DFT results

Task: estimate the r2SCAN+rVV10 result for Y5Bi4Se(110) surface in I4/m (Bi-terminated, with Y beneath).
Answer: WF 3.5 eV